Calculated properties

formula & space group & method & density of states at the Fermi level [per eV per atom] \\
\hline
ZnCuPt$_2$ & Fm-3m, cubic & DFT-r2SCAN & 0.16 \\
AgMg$_5$Y$_4$ & C2/m, monoclinic & DFT-r2SCAN & 0.72 \\
Zn$_9$Cu$_4$Ba & I4/mcm, tetragonal & DFT-r2SCAN & 0.42 \\
ZnIr$_3$Ca$_2$Ge$_4$ & P-4m2, tetragonal & DFT-r2SCAN & 0.52 \\
FePd4Cu & Cmmm & DFT-r2SCAN & 0.49 \\
Ir$_2$TaZrCa & I-4m2, tetragonal & DFT-r2SCAN & 0.54 \\
GaRhSc & Pnma, orthorhombic & DFT-r2SCAN & 0.65 \\
WCrCo2 & P4/mmm & DFT-r2SCAN & 0.52 \\
Sn$_4$Ni$_2$Mg & R-3m, rhombohedral & DFT-r2SCAN & 0.33 \\
ZnCu$_3$Ca$_2$P$_4$ & P-4m2, tetragonal & DFT-r2SCAN & 0.12 \\
TaS$_2$ & C2/m, monoclinic & r2SCAN+rVV10 & 0.38 \\
Ba2Ag4ZnGa3 & P-4m2 & DFT-r2SCAN & 0.68 \\